Simulation summary

trigonal AgCuAl (P3m1) / PBEsol / resistivity at 300 K: 6.7 μΩ cm
rhombohedral BiMg2InO6 (R3) / a calculation of effective masses (r2SCAN on HSE06's structure, without spin-orbit coupling) / mean hole mass: 3.68 mₑ / density-of-states mass of the electrons: 0.35 mₑ / electron mass in the lightest direction: 0.36 mₑ / electron mass in the heaviest direction: 0.36 mₑ / electrons' distance to the next band at their edge: 4.21 eV / density-of-states mass of the holes: 13.52 mₑ
tetragonal Rb4Sr2Sb2O (I4/mmm) / PBEsol / magnetic moment: 0.00 μB/atom
orthorhombic K2WSe4 (Pnma) / r2SCAN+rVV10 / volume: 30.8 Å³/atom